Calculated properties

Crystal & Symmetry & Case & Functional & Remark & Result \\
\hline
Mn4Sb3As & P-6m2 & - & r2SCAN & - & Mn-projected spin moment magnitude from a calculation with spin-orbit coupling 3.87 Bohr magnetons; Sb-projected spin moment magnitude from a calculation with spin-orbit coupling 0.17 Bohr magnetons; As-projected spin moment magnitude from a calculation with spin-orbit coupling 0.17 Bohr magnetons; net spin magnetic moment including spin–orbit interaction 14.99 μB per formula unit \\
BaAgInSn$_{2}$ & I4mm & - & r2SCAN & - & worst-axis ρ$_{0λ}$ 31.2 ×10⁻¹⁶ Ω m² \\
La2Pd4Al3Sn & P-4m2 & - & r2SCAN & - & atomic volume 20.4 Å3/atom \\
Fe$_{9}$Ga$_{2}$Ge$_{3}$Te$_{8}$ & P$\bar{6}$m2 & - & r2SCAN & - & B$_{0}$ 33 GPa \\
germanium(001)/Sc$_{5}$Si$_{3}$ interface & - & - & r²SCAN with HSE06 band edges & - & Schottky barrier height for electrons 0.38 eV; Schottky barrier height for holes 0.28 eV \\
CsCl-type PrCd(111) deposited on monoclinic zirconia(110) & - & - & r²SCAN+rVV10 with HSE06 band edges & this method failed a lab check: a barrier's change between two metals on one substrate; 4f levels left out & Schottky barrier height for electrons 0.854 eV; Schottky barrier height for holes 4.35 eV \\
ZrTe2 & R-3m & +1% biaxial strain in the (0001) plane & r²SCAN+D3(BJ) & - & frequency of the lowest Γ-point optical mode (negative values denote imaginary frequencies) 102.1 cm⁻¹ \\
CaSn$_{2}$Sb & P4/mmm & -4.5% biaxial strain in the (001) plane, other dimensions held & PBEsol & - & average DOS within approximately ±0.2 eV of the Fermi level 0.465 states/eV per atom; average of the two in-plane principal stresses (tension taken as positive) -7.221 GPa \\